Calculated properties

Calculations on Ge2TeSe in Pm with DFT (r2SCAN) (remark: doubtful: it includes the strain energy of another functional's geometry) yield a mixing energy relative to GeTe and GeSe in the R3m structure of 16.10 meV atom⁻¹.